Calculated properties

| Formula | Symmetry | System | Theory | Remark | Result |
|---|---|---|---|---|---|
| MnIn(BF4)F2 | C2 | - | r²SCAN+U shifted to the HSE06 gap | - | refractive index nb at 589 nm 1.53; n(589 nm) at 25° from the a axis 1.56; refractive index (589 nm, 39° from c) 1.57 |
| Br1 F1 Ge1 | P2_1/m, No. 11 | - | r²SCAN+rVV10 | - | formation energy -1.35 eV per atom |
| α-Li3BO3 | - | - | DFT (r2SCAN) | - | dimensionless Fröhlich coupling strength for electrons 2.66; electron polaron binding energy 239 meV; electron polaron mass 1.2 m0; hole–LO-phonon Fröhlich coupling αh 7.40; mean longitudinal optical phonon energy 86 meV |
| SrSc2Se4 | Cmcm | - | r²SCAN+rVV10 shifted to the HSE06 gap | - | long-wavelength index of refraction 2.71; optical permittivity ε_opt 7.32; index of refraction at 589 nm 3.07; Δn (long-wavelength limit) 0.055; birefringence value (Δn) at λ = 589 nm 0.064; threshold energy for direct absorption of 1 per micrometer 2.01 eV |
| FeAl2Se4 | I-4 | - | DFT (r2SCAN) | - | bulk modulus K 42 GPa |
| CdZnTe2 | P3m1 | - | r²SCAN+rVV10 | - | Pugh's ductility index (B/G) 2.62; longitudinal wave velocity 3.47 km s⁻¹; transverse wave speed cT 1.74 km s⁻¹; mean sound velocity vm 1.96 km s⁻¹; TD 185 K; κ_min 0.39 W/mK |
| Ag3 Au3 Sn2 | Pmn2_1, No. 31 | 2:2 superlattice | DFT-PBEsol | doubtful | electronic DOS in a window of about ±0.4 eV centered on the Fermi energy 0.274 states/eV per atom |
| TmN | Fm-3m | - | DFT (r2SCAN) | - | electron band mass 0.20 m0 |
| Sc2 Sn1 Zn1 | P4/mmm, No. 123 | - | DFT (r2SCAN) | - | critical temperature for antiferromagnetic order 180 K; mean-field critical temperature 290 K; Curie–Weiss temperature 255 K; total magnon bandwidth W_mag 667 meV |
| KIrS2 | P-3m1 | - | hybrid DFT (HSE06) | - | computed energy band gap 2.40 eV |
| As6 In2 Sr9 Te3 | C2/m, No. 12 | - | r²SCAN+rVV10 | - | formation energy -1.40 eV per atom |
| Gd2Co3Ga9 | Cmcm | - | DFT (r2SCAN) | - | shear modulus G 75 GPa; Young's modulus 185 GPa |